Simulation summary

zinc aluminate (ZnAl2O4) (space group No. 111) by GGA-PBEsol -> lowest optical phonon at the zone centre (negative if imaginary) 162.1 cm⁻¹
Cr4ZnGeN2 (space group No. 187) by r²SCAN -> formation energy -0.35 eV per atom
FrMn2O4 (space group No. 2) by r2SCAN+U shifted to the HSE06 gap -> calculated onset above band gap 0.54 eV, onset of direct absorption at 10 per μm 3.16 eV, direct absorption at 589 nm 0.46 per μm, efficiency of an ideal solar cell 0.5 μm thick by direct absorption 9.5 %
alpha-LiFeO2-type lithium indium oxide, p-type conduction by HSE06 + spin-orbit coupling -> Seebeck coefficient at 600 K (doping 1e+18 per cm³) 744 μV/K, Seebeck coefficient at 600 K (doping 1e+19 per cm³) 546 μV/K, Seebeck coefficient at 600 K (doping 1e+20 per cm³) 349 μV/K, Seebeck coefficient at 600 K (doping 1e+21 per cm³) 163 μV/K
Ba3PdPt (space group No. 12) by r²SCAN -> states at the Fermi level 0.48 per eV per atom
Co3RuAl2 (space group No. 8) by HISS (remark: doubtful: the cell isn't fully relaxed) -> volume 13.1 Å³ per atom
La3Al4Si2 (space group No. 12) by r²SCAN -> shear modulus 57.6 GPa, Young's modulus 138 GPa, Poisson ratio 0.19, density 4.48 g/cm³, hydrostatic bulk modulus 72.4 GPa, universal anisotropy index 0.28
Ge3Te4 (space group R-3m) by r²SCAN -> phonon-limited resistivity at 300 K along the best direction in r2SCAN 53.33 μΩ cm, ratio of the highest to the lowest resistivity by direction in r2SCAN 2.96, phonon-limited resistivity at 77 K by Ziman's formula in r2SCAN 14.97 μΩ cm, rise of the phonon-limited resistivity with temperature at 300 K in r2SCAN 0.342 % per K, Drude lifetime of the electrons at 300 K in r2SCAN 4.4 fs, plasma energy in r2SCAN 4.02 eV
Sr2YScS4 (space group No. 10) by r²SCAN -> daylight through a 10 nm film 87 %, width of hyperbolic range 0.00 eV, mean interband ε2 from 800 to 2500 nm 4.1
Mn2CoRh9 (space group No. 123) by r²SCAN (remark: metallic, and in good metals electrons carry most of the heat) -> bulk over shear modulus 1.87, longitudinal sound speed 5.89 km/s, transverse sound speed 3.29 km/s, mean sound speed 3.66 km/s, Debye temperature 457 K, minimum lattice thermal conductivity 1.2 W/(m K)
ammonium polyphosphate form II (NH4PO3) by r2SCAN+rVV10 shifted to the HSE06 gap -> onset of direct absorption at 1 per μm 7.91 eV, calculated onset above band gap 0.53 eV, onset of direct absorption at 10 per μm 9.04 eV, direct absorption at 589 nm 0.00 per μm, efficiency of an ideal solar cell 0.5 μm thick by direct absorption 0.0 %
zinc oxide (ZnO), (F_O + Ag_Zn) complex by r²SCAN -> binding energy (positive if they attract) (Ag_Zn(0) + F_O(+1) → Ag_Zn–F_O(+1)) 0.49 eV, binding energy (positive if they attract) (Ag_Zn(-1) + F_O(+1) → Ag_Zn–F_O(0)) 0.88 eV
CsRbPtF6 (space group No. 163) by r2SCAN + spin-orbit coupling -> valence spin splitting 0.00 meV, valence spin splitting coefficient α 0.00 eV Å, conduction spin splitting 0.00 meV, conduction spin splitting coefficient α 0.00 eV Å
Ca3SnTe4 (space group No. 221) by r²SCAN -> electronic permittivity 12.91
Nb2MnRu3 (space group P63/mmc) by r²SCAN -> mean Bader basin volume (Nb) 14.5 Å³, mean Bader basin volume (Mn) 11.1 Å³, mean Bader basin volume (Ru) 16.8 Å³
CaLa3In12 (space group No. 123) by r²SCAN -> bulk modulus 51 GPa
Si19.7Mg9.5Ti7.3O63.5 glass by r2SCAN+rVV10 (remark: a learned potential made the glass) -> electronic dielectric constant 2.88, static dielectric constant 8.07
perovskite lanthanum titanium trioxide (space group No. 62) by r²SCAN -> formation energy -3.52 eV per atom
FrK3F4 (space group No. 65) by HSE06+BSE -> binding energy of the lowest direct exciton 1.310 eV, energy of the lowest bright exciton 5.799 eV, refractive index at 589 nm with excitons 1.533
BaCoRhO6 (space group No. 1) by r2SCAN+U -> elastic constant (C45) 0.2 GPa, elastic constant (C46) -15.9 GPa, elastic constant (C56) 0.0 GPa
VFe2Pb3 (space group Cmmm) by GAM (remark: doubtful: it includes the strain energy of another functional's geometry) -> formation energy 0.60 eV per atom
SrTeS3 (space group No. 62) by HSE -> calculated least direct gap 2.89 eV, calculated band gap with spin-orbit coupling 2.44 eV, calculated least direct gap with spin-orbit coupling 2.80 eV
tribarium silicate (Ba3SiO5) (space group No. 140) by r²SCAN -> electrons per atom (filled shells, Ba 5p) 5.9, band centre from the valence band top (filled shells, Ba 5p) -11.37 eV, electrons per atom (filled shells, Si 3p) 0.9, band centre from the valence band top (filled shells, Si 3p) -4.29 eV, electrons per atom (filled shells, O 2p) 5.3, band centre from the valence band top (filled shells, O 2p) -2.41 eV
Sr2P (space group No. 166) by vdW-DF (remark: doubtful: it includes the strain energy of another functional's geometry) -> formation energy -0.96 eV per atom
WMo6Cr (space group No. 123) by r²SCAN -> permittivity at 633 nm (ε1) 3.2, permittivity at 633 nm (ε2) 29
K2HgSnTe4 (space group I-42m) by r2SCAN, on the structure from HSEsol, of the electrons alone, at long wavelengths -> refractive index in r2SCAN 2.807, birefringence in r2SCAN 0.594
ZnxCd1−xTe (x = 0.625)/GaSb interface grown on GaSb(110) by HSE06 + spin-orbit coupling (remark: this method failed a lab check: barrier for electrons) -> electron barrier from the first layer into the second -0.388 eV
Sc3GeS2 (space group No. 71) by r²SCAN -> percent change of axes for 1 percent of volume (a) 0.34, percent change of axes for 1 percent of volume (b) 0.32, percent change of axes for 1 percent of volume (c) 0.34
MnCo5Ga2 (space group No. 139), biaxial ε∥ = +1%, (110) plane by GGA-PBEsol -> density of states within about 0.2 eV of the Fermi level 0.801 states/eV per atom, spin polarisation near the Fermi level -36.52 %, largest spin moment on one atom 2.727 μB, energy relative to the unstrained cell 1.284 meV/atom, mean in-plane stress, positive in tension 1.989 GPa
Mn3Ga2O8 (space group No. 12) by HSE -> calculated band gap 2.97 eV
Rb4Li2BiSb (space group No. 38) by HSE -> longest distance from Sb to its first shell of neighbours 2.683 Å
Ba2CaRuO6 (111) (space group No. 225), terminated by half a plane of Ca over Ba by r²SCAN -> moment within spheres of topmost atoms (Ru) 0.94 μB